formula; symmetry; functional; remark; magnetic moment [μB per formula unit]
RaMg7Zn24O32; P1; r2SCANh; -; 0.00
Ca2Pt3O8; R-3m; HSE; -; 0.00
Y7Te8I5; Cm; r2SCAN+D4; -; 0.00
Na2Cu2CrTe4; C2/m; r2SCAN+rVV10; other calculations of this phase find no net moment; 2.73
CaMn2As2O10; Fddd; r²SCAN; another spin order may be lower; 6.0
Ba2CeTiO6; Fm-3m; r²SCAN; -; 0.00
EuF2; Fm-3m; r²SCAN; -; 7.00
divanadium pentoxide (V2O5); Cmm2; r²SCAN; -; 0.00
Li2PdH4; Cmce; r2SCAN+rVV10; -; 0.00
La2FeO5; P2_1/m; r2SCAN+U; the magnetic order is undecided; 4.0
Ni2CoSn; F-43m; GGA-PBEsol; "doubtful; another spin order may be lower"; 0.91
NbFeGe; P-62m; GGA-PBE; -; 0.00
K4Hf5O12; P-3m1; HSE; -; 0.00
Ra2SrHf3O9; P6_3/mmc; r²SCAN; -; 0.00
Ge2MnTe4; R-3m; r2SCAN+rVV10; other calculations of this phase find no net moment; 3.50
MgV4O10·4H2O; P-1; r2SCAN+U; -; 2.00
MgCrF6; R-3; HSE; -; 2.0
RhSnS; Pbca; r²SCAN; -; 0.00
MnCoTe; F-43m; DFT-LDA; -; 4.00
Mg2FePtO6; R3; HSE; -; 0.00
CoFe2CrO6; R3; r2SCAN+U; -; 3.0
VTeSe; P2/m; HSEsol; another spin order may be lower; 1.23
NdScOS2; P4/nmm; r²SCAN; another spin order may be lower; 2.92
gadolinium disilicate (Gd2Si2O7); P-1; r²SCAN; the magnetic order is undecided; 0.00
Ba2SrFeO6; I4/m; vdW-DF; another spin order may be lower; 4.00
cubic antiperovskite Ca3GeO; Pm-3m; r²SCAN; -; 0.00
FeCo3; Pmm2; GGA-PBE; another spin order may be lower; 7.26
ordered inverse spinel manganese orthotitanate; -; r2SCAN+U; -; 0.00
molybdenum(V) fluoride (MoF5); C2/c; HISS; -; 1.00
La5InSn3; P63/mcm; r²SCAN; -; 2.9
Mg2MnMoO6; P21/c; PBE+U; another spin order may be lower; 5.0
wurtzite boron monophosphide; -; r²SCAN; -; 0.00